First-principles data

When Pt2NiGe [P4/mmm, No. 123] is calculated with r²SCAN, the cell volume V (4 atoms) is 55.44 Å³. We ran PBE0 on NaCl-type ytterbium(II) sulfide and found that its cell volume V is 185.9 Å³, its number of atoms in the cell is 8 and its volume per atom is 23.24 Å³. We ran HSE06 on half-Heusler LiMgBi [F-43m] and found that its cell volume V is 310.0 Å³ and its number of atoms in the cell is 12. We ran optPBE-vdW on Cd5Ag [P4/mmm, No. 123] and found that its cell volume V (Z = 1) is 132.9 Å³ and its volume per atom is 22.15 Å³. When Hg2Zn3SeTe4 [R3m] is calculated with PBEsol, the cell volume V (hexagonal axes) is 879.1 Å³ and the number of atoms in the cell is 30. We ran MACE-MPA-0 (machine-learned potential) on Sr2ZnP2 [Ibam] and found that its cell volume V (20 atoms) is 507.8 Å³. When NiCo2Se4 [Fd-3m] is calculated with r²SCAN, the cell volume V (56 atoms) is 947.0 Å³ and the volume per atom is 16.91 Å³. When Ba3ZrTi2S9 [P4mm] is calculated with PBEsol, the cell volume V (Z = 1) is 339.9 Å³. When vanadyl arsenate [C2, No. 5] is calculated with r²SCAN, the cell volume V (42 atoms) is 513.2 Å³ and the volume per atom is 12.22 Å³. We ran PBE on hexagonal close-packed lutecium and found that its cell volume V (2 atoms) is 57.79 Å³ and its volume per atom is 28.89 Å³. When fcc cobalt metal is calculated with SevenNet-0 (machine-learned potential), the cell volume V is 43.70 Å³ and the number of atoms in the cell is 4. When Pb4SnTe5 [R-3m] is calculated with GFN1-xTB (tight binding), the cell volume V (hexagonal axes, Z = 3) is 874.5 Å³.